First-principles data

Ca5Al2Sb6 (calcium aluminum antimonide) in Pbam, at 600 K; r2SCAN+rVV10; cubic forces at classical thermal displacements percent of harmonic: 28; four phonon percent of heat carrying phonons scattering: 13; tunnelling percent of conductivity: 19
Tl2MoOF5 in I4mm; HSE06 hybrid DFT; computed least direct gap: 3.24 eV
Li2PmYS4 (lithium promethium yttrium sulfide) in P2/m; r2SCAN meta-GGA; hole mass (normal to the bc plane): 0.45 m_e; hole mass (along c): 2.3 m_e; hole mass (along b): 2.3 m_e
FeSbO4 (iron antimonate) in Cmmm; r2SCAN+U; hole mass (along a): 1.4 m_e; hole mass (along c): 3.6 m_e; hole mass (along b): 5.9 m_e